{"formula": "Li2MgO2", "sg": "P-3m1, trigonal", "xc": "r2SCAN", "optical dielectric constant calculated with r2SCAN": 2.87}